PET-OMAD-S (machine-learned potential) gives Cd5MgS2Te4 (space group P3m1, No. 156) (at 3 gigapascals) (remark: without LO-TO splitting) a highest zone-center phonon of 378 cm-1.
MACE-MPA-0 (machine-learned potential) predicts that AlCrMnW (space group F-43m, No. 216) (remark: without LO-TO splitting) has a highest zone-center phonon of 349 cm-1.